Task: estimate the HSE06 result for Co2P2Y (Fmmm, no. 69) (remark: another spin order may be lower).
Answer: total spin moment 1.78 μB per formula unit

Q: What does r2SCAN+U give for F7LiOV4 (P4mm, no. 99)?
A: The magnetic moment is 0.00 μB per formula unit.

Task: estimate the r2SCAN+rVV10 result for FKO4Ru (R3, no. 146).
Answer: net moment 0.00 μB per formula unit

Q: What does r²SCAN give for Ge2Hf4SbTe (Amm2, no. 38)?
A: The magnetic moment per formula unit is 0.00 μB.

Task: estimate the HSEsol result for copper cobalt tin selenide (Fmm2, no. 42).
Answer: magnetic moment 0.00 μB per formula unit

Q: What does revPBE give for CoFe (Cmmm, no. 65)?
A: The magnetic moment per formula unit is 4.34 μB.

Q: What does r2SCANh give for magnesium sulfide (P4/m, no. 83)?
A: The net moment per formula unit is 0.00 μB.

Q: What does r²SCAN give for AlBa2N3Ni (P-1, no. 2)?
A: The magnetic moment per formula unit is 0.00 μB.

Q: What does PBEsol give for tetrairon nitride (P-43m, no. 215) (remark: another spin order may be lower)?
A: The magnetic moment is 7.07 μB/formula unit.

Q: What does r²SCAN give for Nb2Ni2O9Zn2 (P-3c1, no. 165)?
A: The total spin moment per formula unit is 0.00 μB.

Q: What does r2SCAN+U give for pyrochlore gadolinium ruthenate (remark: the magnetic order is undecided)?
A: The net moment is 0.00 μB/formula unit.

Q: What does r2SCANh give for Ca7CrCu16S16 (C2/m, no. 12)?
A: The total spin moment is 4.0 μB per formula unit.

Q: What does r²SCAN give for La3Cu4Si4 (Immm)?
A: The magnetic moment per formula unit is 0.00 μB.

Q: What does PBE give for O8TaTi2V (Pmm2, no. 25) (remark: another spin order may be lower)?
A: The magnetic moment is 1.61 μB/formula unit.

Task: estimate the r²SCAN result for MgRbSb (Cmcm, no. 63).
Answer: net moment per formula unit 0.00 μB

Q: What does r²SCAN give for PbF2 (Pmn21)?
A: The net moment is 0.00 μB per formula unit.

Q: What does LDA give for Ti2TaNbNi2Al10 (I4/mmm) (remark: another spin order may be lower)?
A: The net magnetic moment is 1.43 μB/formula unit.

Task: estimate the r2SCAN+rVV10 result for BiInPb2 (P4/mmm, no. 123).
Answer: net moment per formula unit 0.00 μB

Q: What does r2SCAN+rVV10 give for I4Li3Na (R-3m, no. 166)?
A: The total magnetic moment per formula unit is 0.00 μB.

Task: estimate the PBE result for CoMnNi3Pt3 (P-4m2, no. 115) (remark: another spin order may be lower).
Answer: total magnetic moment 8.99 μB/formula unit

Q: What does r2SCAN+rVV10 give for vanadium monoselenide (P6_3/mmc, no. 194) (remark: not the ground state)?
A: The net moment is 2.59 μB per formula unit.

Q: What does LDA give for CrF6Y (Fm-3m, no. 225) (remark: other calculations of this phase find no net moment)?
A: The total spin moment per formula unit is 3.00 μB.

Q: What does r²SCAN give for Mo3Cr13 (Amm2)?
A: The total magnetic moment is 0.14 μB/formula unit.

Task: estimate the r2SCAN+rVV10 result for Ag8HfHg3Se8Sn3TcTe8 (C2, no. 5).
Answer: net moment 0.00 μB/formula unit

Q: What does r2SCAN+rVV10 give for GdIO (Pmmn, no. 59)?
A: The net moment is 0.00 μB per formula unit.

Task: estimate the PBE result for BaSeO3 (P21/c).
Answer: magnetic moment 0.00 μB/formula unit

Task: estimate the PBEsol result for Ca5Ga2N4 (Cmce, no. 64) (remark: the magnetic order is undecided).
Answer: total spin moment per formula unit 0.62 μB

Q: What does r²SCAN give for Cu2GaMn (Fm-3m, no. 225)?
A: The total spin moment per formula unit is 3.89 μB.

Q: What does r2SCAN+rVV10 give for vanadium(III) oxyfluoride (Pmmn, no. 59)?
A: The total magnetic moment is 0.00 μB per formula unit.

Task: estimate the r²SCAN result for As3NaSn2 (P-3m1, no. 164).
Answer: net moment 0.00 μB/formula unit

Task: estimate the r²SCAN result for Si3W7 (P4/nmm, no. 129).
Answer: total magnetic moment per formula unit 0.00 μB

Task: estimate the HSE06 result for Ti2TaMoSe8 (Cm) (remark: another spin order may be lower).
Answer: magnetic moment 1.00 μB per formula unit